Computed values

r²SCAN gives EuCd2P2 (P-3m1) a closest Cd–P contact distance of 2.63 angstrom and a closest Eu–P contact distance of 3.06 angstrom.
r²SCAN gives VCuZn2 (P4/mmm) a colour parameter L* of 80, an a* of -3, a CIELAB yellow-blue coordinate b* of -1 and a C* of 3.
r²SCAN gives kagome Fe3Sn2 (600 K) a median MFP of heat-carrying phonons of 2.2 nm, a median group velocity v_g of the heat carriers of 1.8 km/s and a τ_median of heat-conducting phonons of 1.2 ps.
r²SCAN predicts that Ba3Zn4Sn4 (Immm) has a bare intraband plasma frequency ħω_p of 2.48 eV, a minimum unscreened plasma energy over polarizations of 1.14 eV, a lowest-energy plasmon of 10.77 eV, a total solar absorptance of an opaque surface of 50 %, a visible light transmission (VLT) through a 10 nm film of 20 % and a hyperbolic bandwidth of 0.20 eV.